DFT results

Calculations on Zr$_2$O(PO$_4$)$_2$ (No. 87) with r2SCAN yield a net magnetic moment of 0.00 μB per formula unit.
With r²SCAN+rVV10, we obtain for Ag$_2$HgSiTeS$_3$ (No. 8) a total magnetic moment per formula unit of 0.00 μB.
With HSE06+D3, we obtain for rutile PbO$_2$ a net magnetic moment of 0.00 μB/formula unit.
With BEEF-vdW, we obtain for FeCoNi$_4$ (No. 6) (remark: another spin order may be lower) a total spin moment per formula unit of 6.83 μB.
Calculations on CaAg$_2$SnS$_4$ (No. 111) with r2SCAN yield a total magnetic moment of 0.00 μB per formula unit.
With r2SCAN, we obtain for V4GaC2 (P63/mmc) a magnetic moment of 0.00 μB/formula unit.
Calculations on GdNiCu$_8$Ge$_2$ (No. 141) with PBE+U (remark: another spin order may be lower) yield a magnetic moment of 7.37 μB/formula unit.
With LAK, we obtain for TaFe6In (P4/mmm) (remark: another spin order may be lower) a magnetic moment per formula unit of 13.80 μB.
With LDA, we obtain for Sc$_2$ZrTiAu$_8$ (No. 139) a net magnetic moment per formula unit of 0.00 μB.
With r2SCAN, we obtain for Be8Hf9N18 (Cm) (remark: the magnetic order is undecided) a magnetic moment per formula unit of 0.00 μB.
Calculations on Ca$_2$HfGeO$_6$ (No. 14) with r2SCAN yield a net moment of 0.00 μB per formula unit.
With r²SCAN+U, we obtain for K$_2$TiF$_6$ (No. 164) a net moment of 0.00 μB/formula unit.
Calculations on Ta$_5$Si$_8$ (No. 127) with r2SCAN yield a net moment of 0.00 μB per formula unit.
With r2SCAN, we obtain for Ag$_2$TeI$_4$ (No. 136) a net moment of 0.00 μB per formula unit.
With r2SCAN, we obtain for AgZn$_5$C$_3$ (No. 183) a total spin moment per formula unit of 0.00 μB.
Calculations on Zn$_3$WCl$_{12}$ (No. 162) with rev-vdW-DF2 yield a net magnetic moment of 0.00 μB per formula unit.
Calculations on Li$_2$ZnSe$_2$ (No. 25) with r²SCAN+rVV10 yield a magnetic moment per formula unit of 0.00 μB.
Calculations on Sc$_5$SiTe$_4$ (No. 166) with r²SCAN+rVV10 yield a magnetic moment per formula unit of 0.00 μB.
Calculations on Sr$_2$PBr (No. 166) with r²SCAN+rVV10 yield a total magnetic moment of 0.00 μB per formula unit.
With r²SCAN+U, we obtain for Tl$_2$MnF$_6$ (No. 164) (remark: the magnetic order is undecided) a total magnetic moment per formula unit of 3.00 μB.
Calculations on CrGa$_2$S$_4$ (No. 164) with r²SCAN+rVV10 (remark: another spin order may be lower) yield a total magnetic moment per formula unit of 3.86 μB.
Calculations on HfNbVMoO$_6$ (No. 146) with PBEsol (remark: doubtful; another spin order may be lower) yield a net moment of 2.0 μB/formula unit.
With r²SCAN+rVV10, we obtain for Nb$_3$S$_4$ (No. 2) a magnetic moment of 0.00 μB/formula unit.
With r2SCAN, we obtain for Mn$_2$FePt (No. 119) a net magnetic moment per formula unit of 2.81 μB.
Calculations on neighborite (NaMgF$_3$) with r²SCAN+rVV10 yield a magnetic moment of 0.00 μB/formula unit.
With rev-vdW-DF2, we obtain for SbSeI (Pnma) a net moment of 0.00 μB/formula unit.
Calculations on Y2Pd3Hg5Te2 (Amm2) with r2SCAN yield a magnetic moment of 0.00 μB/formula unit.
Calculations on ZrSiSb (No. 129) with r2SCAN yield a total spin moment of 0.00 μB per formula unit.
With HSE06, we obtain for Zn5SbO7F (Pmn21) a net magnetic moment of 0.00 μB per formula unit.
With r²SCAN+rVV10, we obtain for XeIBr (No. 14) a magnetic moment of 0.00 μB per formula unit.
Calculations on CoNi$_7$ (No. 65) with PBEsol (remark: doubtful: it relaxed to a cell whose proportions differ from the given one's by over 8%; another spin order may be lower) yield a magnetic moment of 6.26 μB/formula unit.
With PBEsol, we obtain for HfNb$_2$TiO$_8$ (No. 35) (remark: another spin order may be lower) a total magnetic moment of 1.58 μB per formula unit.